When RbTh2(AsO4)3 (space group C2/c) is calculated with DD-RSH-CAM with spin-orbit coupling, the calculated band gap is 8.22 eV.

When BaSr2SnO (space group P4/mmm) is calculated with r2SCAN-L, the calculated band gap is 0.00 eV.